First-principles data

We ran r2SCAN on a single manganese impurity atom in AlB₂Fe₂ MAB phase (remark: it replaces Fe; with a chemical potential of -0.69 eV for the replaced atom) and found that its impurity solution energy relative to its pure element is -0.73 eV.

We ran r2SCAN+rVV10 on RhS₃Ti [P1] (remark: the magnetic order is undecided) and found that its maximum atomic magnetic moment μ_max is 0.19 μ_B, its magnetic polarization J is 0.01 T, its magnitude of the spin polarisation of the Fermi-level density of states is 2 % and its energetic preference for ferromagnetism over the lowest-lying alternative ordering is 0.0 meV per magnetic atom.

When ordered SnSe₀.₇₅S₀.₂₅ [R3̄m] is calculated with r2SCAN+rVV10, the mean atomic volume is 28.1 Å³/atom.

We ran r2SCAN+rVV10 on GeTe₄Zn₂ [I4̄2m] (T = 600 K) and found that its lattice component of thermal conductivity (κl) is 2.1 W/m·K, its isotope-pure lattice thermal conductivity (LTC) is 2.1 W/m·K, its lattice thermal conductivity of a polycrystal with 100 nm grains is 1.4 W/m·K, its lattice heat diffusivity is 1.5 mm²/s, its ρc_v is 1.36 MJ/(m³ K) and its Cv-weighted anharmonic phonon linewidth as % of frequency is 3.0.

When B₄TiV [P6/mmm] is calculated with rVV10, the electronic density of states near the Fermi level (within about 0.2 eV) is 0.329 states/eV per atom.

When Cd₂F₆Sr [P3̄1m] is calculated with WC, the elastic tensor component C33 is 62.44 GPa, the elastic tensor component C44 is 34.95 GPa, the highest Γ-point phonon frequency of the simulation cell is 415.3 cm⁻¹, the Poisson's ratio (Voigt–Reuss–Hill average) is 0.357, the polycrystalline longitudinal elastic wave velocity vl is 4.511 km s⁻¹ and the transverse sound velocity vt of the polycrystalline aggregate is 2.129 km s⁻¹.

When O₁₂PuTa₄ [I4/mmm] is calculated with r2SCAN, the absolute local spin moment on Pu including SOC is 3.54 μ_B.

When BaCe₂CoS₅ [I4/mcm] is calculated with r2SCAN, the net magnetization is 0.00 μB/atom.